At the CHGNet 0.3.0 (machine-learned potential) level, AlB2-type scandium diboride (-0.8% biaxial strain in the (10-10) plane) shows a lowest optical phonon at the zone centre (negative if imaginary) of 282.9 cm⁻¹.

At the rigid-ion Morse (force field) level, SnSiGeO6 [P2] shows a lowest optical phonon at the zone centre (negative if imaginary) of -37.63 cm⁻¹.

At the DFT-PBEsol level, Al4SbAs3 [Amm2] shows a lowest optical phonon at the zone centre (negative if imaginary) of 52.72 cm⁻¹.

According to AM05, AgCuCl2 [P3m1, no. 156] (+3.6% biaxial strain in the (0001) plane, other dimensions held) has a lowest optical phonon at the zone centre (negative if imaginary) of 25.52 cm⁻¹.